Calculated properties

Ag2ZnSnTe2S2 (space group Fmm2) by r2SCAN+rVV10 -> C<sub>11</sub> 81.3 GPa, C<sub>12</sub> 29.6 GPa, C<sub>13</sub> 41.9 GPa, C<sub>22</sub> 91.6 GPa, C<sub>23</sub> 50.3 GPa, C<sub>33</sub> 69.9 GPa
monoclinic Y<sub>3</sub>Se<sub>4</sub> (space group C2/m, #12) by r2SCAN+rVV10 -> interband part of Im ε(ω) at a photon energy of 3 eV 1.8, interband part of Im ε(ω) at a photon energy of 5 eV 6.7
rhombohedral SnHg<sub>2</sub>Pb<sub>4</sub>Te<sub>7</sub> (space group R3m, #160) by PBEsol -> calculated density 8.535 g/cc, avg. NN distance r<sub>NN</sub> 3.118 Å, a-axis length 4.466 Å, cell parameter along the c axis 75.77 Å, Hg-site bond length averaged over the 6 nearest neighbours 3.053 Å
I-Cu2WS4 (space group I-42m), interstitial S, in the growth that favours it most by r2SCAN+rVV10 with HSE06 band edges -> E<sub>form</sub> (E<sub>F</sub> at midgap) 1.51 eV
rhombohedral Co<sub>3</sub>NiMgO<sub>8</sub> (space group R-3m, #166), calculated at 600 K by r2SCAN+U -> phonon thermal conductivity 9.0 W/(m·K), isotope-pure lattice thermal conductivity (LTC) 9.0 W/(m·K), lattice thermal conductivity including grain-boundary scattering (100 nm grains) 6.6 W/(m·K), lattice contribution to the thermal diffusivity 2.5 mm²/s, constant-volume heat capacity 3.63 MJ/(m³ K), C<sub>v</sub>-weighted anharmonic phonon linewidth as % of frequency 2.1
hexagonal MgNa<sub>6</sub>S<sub>4</sub> (space group P6<sub>3</sub>mc, #186), magnesium self-interstitial by r2SCAN with HSE06 band edges (remark: further charges may be stable) -> emission bandwidth at room temperature for hole capture by a center of charge 0 0.58 eV
tetragonal Ni<sub>4</sub>Sr<sub>2</sub>GeP<sub>3</sub> (space group P4mm, #99) by r2SCAN -> average net Bader charge per Sr atom 1.41 e, average net Bader charge per Ni atom -0.01 e, average net Bader charge per Ge atom -0.34 e, average net Bader charge per P atom -0.81 e
monoclinic ordered ZrS<sub>0.4</sub>Se<sub>1.6</sub> (space group C2/m, #12), neutral vacancy on the selenium sublattice (site 4 of 4), 30-site supercell by vdW-DF (remark: doubtful: the moment doesn't fit the electron count, so bands are partly filled on this k-mesh) -> total magnetization of the cell 0.994 μB, maximum site-projected spin moment 0.344 μB
norsethite barium magnesium carbonate (space group R-3c, #167), substitutional chlorine on the oxygen site by HSE06 (remark: further charges may be stable) -> (1+/1−) defect level above the top of the valence band 3.52 eV, (1+/1−) defect level below the bottom of the conduction band 2.75 eV
trigonal Sn<sub>2</sub>ZrS<sub>2</sub>Se<sub>4</sub> (space group P3m1, #156), +2.4% uniaxial strain parallel to [0001] by HSE06+D3(BJ) -> calculated band gap E<sub>g</sub> 1.07 eV
Ca3Te2S (space group P-3m1), holes by HSE06 + spin-orbit coupling -> max. power factor/τ (T = 300 K) 2.8 ×10¹⁰ W/(m K² s), max. power factor/τ (T = 600 K) 7.1 ×10¹⁰ W/(m K² s), max. power factor/τ (T = 900 K) 12 ×10¹⁰ W/(m K² s)
triclinic Sn<sub>2</sub>Ga<sub>4</sub>In<sub>3</sub> (space group P-1, #2) by r2SCAN -> ρλ product along the least favorable axis 18.8 ×10⁻¹⁶ Ω m²
tetragonal GaRh<sub>4</sub>Fe<sub>3</sub> (space group P4/mmm, #123) by r2SCAN -> average volume per atom 13.4 Å3/atom
tetragonal Ga<sub>2</sub>PdIr (space group P4/mmm, #123) by r2SCAN -> volume-normalised absorption cross-section of a small spherical particle in water over 400–700 nm 17 μm²/μm³, volume-normalised absorption cross-section of a small spherical particle in water over 700–1350 nm 7.7 μm²/μm³
amorphous calcium-magnesium-silicon-oxygen (10 at.% Ca, 10 at.% Mg, 20 at.% Si and 60 at.% O), substitutional chromium on the magnesium site, site-to-site average by HSE06 (remark: this method failed its lab check; a learned potential made the glass; HSE06 spreads holes too much in silica; the carrier often lies away from the defect) -> (3+/1+) defect level above the top of the valence band 0.26 eV, (3+/1+) defect level below the bottom of the conduction band 5.47 eV
tetragonal Ru<sub>3</sub>Zr<sub>10</sub>N<sub>6</sub> (space group I4/mmm, #139) by r2SCAN -> calculated density 7.94 g/cc, crystal binding energy relative to isolated atoms 6.96 eV/atom, density of states at the Fermi energy 0.343 per eV per atom